DFT results

When delafossite CuGaO2 is calculated with PBEsol, the unit cell volume (hexagonal axes) is 130.8 Å³ and the number of atoms in the cell is 12.
When CaAlSiO4(OH) (P212121) is calculated with r2SCAN, the conventional cell volume is 341.6 Å³ and the number of atoms in the cell is 36.